compound, symmetry, system, method, remark, result
YbFe(PO4)2, C2/m, -, r2SCAN+U, -, m*_DOS (electrons) 28 m_0; effective density of states in the conduction band at 300 K 3.7e+21 cm^-3; E(next same-spin CB) − E(lowest CB) 1.87 eV; hole mass 2.5 m_0; effective hole mass for density of states calculations 4.1 m_0; hole effective density of states (Nv) at 300 K 2.1e+20 cm^-3
Tl3PrS3, R-3, window: 150 450, HSE06+D3, relaxed again to a volume 10% smaller than its try's, HSE06 frequency of the most intense Raman mode in the 150–450 cm⁻¹ range 153 1/cm; Raman scattering efficiency of the strongest peak in the 150–450 cm⁻¹ range (HSE06) 1165.8 10⁻⁹ per cm and steradian; HSE06 differential Raman cross section per unit volume summed over all non-LO lines between 150 and 450 cm⁻¹ 2823.7 10⁻⁹ per cm and steradian; integrated intensity of the strongest Raman peak between 150 and 450 cm⁻¹ relative to the whole spectrum (HSE06) 20 %; ω_max(Γ) in HSE06 without LO-TO splitting 292 1/cm
Hf4Ta2Al3C3 (hafnium tantalum aluminum carbide), C2/c, "neutral antisite Al on the Ta sublattice, 24-site supercell", r2SCAN+SOC, -, DOS near E_F (about ±0.4 eV) 0.327 states/eV per atom
V-W-Cr compound VWCr, I4mm, -, DFT (r2SCAN), -, CIELAB lightness 81; CIE a* -2; color parameter b* -1; CIELAB chroma C* 2